First-principles data

Compound, Space group, Theory, Result
Zn4SiGe3N8, P1, PET-MAD-S 1.6 (machine-learned potential), volume of the unit cell 177.1 Å³; number of formula units Z 1
Zn3Sn3Se4Te2, P3m1, r2SCAN, volume of the unit cell 385.5 Å³; number of atoms in the cell 12
Hf4ZrCo5 intermetallic, P4/mmm, MACE-MPA-0 (machine-learned potential), volume of the unit cell (10 atoms) 157.4 Å³
half-Heusler BiPtY, -, PW91, volume of the unit cell 307.0 Å³; number of atoms in the cell 12
calcium tin oxide CaSnO2, P4mm, LDA, volume of the unit cell (Z = 1) 66.02 Å³
ZnMg3Cd2S2Se4, P1, r2SCAN, volume of the unit cell (12 atoms) 303.2 Å³; volume per atom 25.27 Å³
BaOCl, C2/m, rev-vdW-DF2, volume of the unit cell 282.5 Å³; number of formula units Z 4
zirconium tantalum silicide ZrTaSi, P-62m, rev-vdW-DF2, volume of the unit cell (9 atoms) 161.0 Å³
lithium chromium technetium oxide Li4Cr2TcO7, P1, r2SCAN+rVV10, volume of the unit cell (Z = 1) 120.3 Å³
Zn2HfSiO6, R3, PBE, volume of the unit cell (hexagonal axes) 317.1 Å³; number of atoms in the cell 30
Sr2Sn3O8, C2/m, r2SCAN, volume of the unit cell (26 atoms) 388.5 Å³
Co, Fm-3m, PBE, volume of the unit cell 43.53 Å³; number of atoms in the cell 4; volume per atom 10.88 Å³
platinum nickel germanide PtNi3Ge2, P4mm, r2SCAN, volume of the unit cell (6 atoms) 77.66 Å³; volume per atom 12.94 Å³
tantalum phosphide TaP2, P-1, r2SCAN, volume of the unit cell (Z = 2) 95.65 Å³; volume per atom 15.94 Å³
rubidium uranium oxide Rb2UO4, I4/mmm, HSE06, volume of the unit cell (14 atoms) 265.5 Å³; volume per atom 18.97 Å³
niobium molybdenum boride Nb2MoB, Cmcm, r2SCAN, volume of the unit cell (16 atoms) 225.4 Å³; volume per atom 14.09 Å³
niobium molybdenum silicide NbMoSi, Fmmm, r2SCAN+SOC, volume of the unit cell (24 atoms) 367.2 Å³
Al2InAs2Sb, Cm, r2SCAN, volume of the unit cell 641.4 Å³; number of atoms in the cell 24
WSi2N4, P63/mmc, r2SCAN+rVV10, volume of the unit cell 145.7 Å³; number of atoms in the cell 14
CsGeTaS5, P-1, PET-OMAD-S (machine-learned potential), volume of the unit cell 416.7 Å³; number of atoms in the cell 16
aluminum tin iodide Al2SnI6, R3, r2SCAN+D3(BJ), "volume of the unit cell (hexagonal axes, 27 atoms) 1106 Å³; volume per atom 40.96 Å³"
NbSi2CGe2, Imm2, PBEsol, volume of the unit cell (Z = 2) 210.1 Å³
fluorite-type Al2Pt, -, r2SCAN, volume of the unit cell 205.3 Å³; number of atoms in the cell 12; volume per atom 17.11 Å³
MgPb4S4Se, Cm, PET-OMat-S (machine-learned potential), volume of the unit cell (20 atoms) 517.0 Å³